Compound	Space group	System	Method	Result
Al2NP	R-3m	-	PBE	density of states within about 0.2 eV of the Fermi level 0.202 states/eV per atom; mean Fermi velocity 8.250 10⁵ m/s; shear modulus (Hill average) 44.36 GPa; Young's modulus (Hill average) 120.4 GPa; elastic constant C11 185.4 GPa; elastic constant C12 120.8 GPa
Sr₂BaGe₂N₂	P2₁/m	-	r²SCAN+rVV10	density 4.94 g/cm³; energy above competing phases 31 meV/atom; cohesive energy 4.22 eV/atom; states at Fermi level 0.17 per eV per atom
Mo₂Ti₄CN	P3̄m1	-	r2SCAN	density of states within about 0.2 eV of the Fermi level 0.812 states/eV per atom
Ba₂KIO₆	P2₁/c	-	r2SCAN	density 5.46 g/cm³; energy above competing phases -38 meV/atom; cohesive energy 4.26 eV/atom
lithium manganese dioxide	Cm	-	r²SCAN+U	net moment 0.00 μB/atom
Al₂CoSc	Cmcm	-	r2SCAN	density 4.17 g/cm³; cohesive energy 4.49 eV/atom; states at Fermi level 0.68 per eV per atom
CsAu2Bi2	I4/mmm	wavelength: 1550, thickness: 10	PBE	chroma C* 12; share of sunlight that a flat surface absorbs 47 %; transmittance of daylight through a film 10 nm thick 41 %; width of the hyperbolic range of photon energy 0.00 eV; contrast of the reflectance between polarisations at 1550 nm 20 points
Al₂Ru₃Cu	P3̄m1	-	PBEsol	density of states within about 0.2 eV of the Fermi level 1.071 states/eV per atom; shear modulus (Hill average) 107.2 GPa; Young's modulus (Hill average) 278.0 GPa; elastic constant C11 407.9 GPa; elastic constant C12 156.1 GPa; elastic constant C13 117.3 GPa